Ba6Bi3IBr2 (C2/m) was studied in r2SCAN, where its lowest zone-center optical phonon frequency (negative if imaginary) equals 38.05 cm-1.
Within vdW-DF-C09, ordered Mg0.6Hg0.2Zn0.2S (#160) is found to have a calculated minimum vertical band gap of 1.322 eV.